r²SCAN gives CoPtNi4Al8 (P2/m) a unit cell volume of 185.8 Å³ and a number of formula units Z of 1.

r²SCAN gives Cs2CuPu3O12 (C2/m) a unit cell volume of 616.3 Å³ and a number of formula units Z of 2.

PBEsol predicts that TiW2N3 (I4/mmm) has a unit cell volume (Z = 2) of 120.4 Å³.

r²SCAN gives GaP (P-6m2) a unit cell volume of 35.19 Å³ and a number of formula units Z of 1.

r²SCAN predicts that NaHClF (Ima2) has a unit cell volume (Z = 4) of 253.0 Å³.

r²SCAN gives Cd2SSe (Pmn2_1) a unit cell volume of 216.9 Å³ and a number of formula units Z of 2.

LDA predicts that Nb2PtNi (I4/mmm) has a unit cell volume of 116.8 Å³, a number of formula units Z of 2 and a volume per atom of 14.60 Å³.

MACE-MPA-0 (machine-learned potential) gives BaPd2P4 (I4/mmm) a unit cell volume (14 atoms) of 290.4 Å³ and a volume per atom of 20.74 Å³.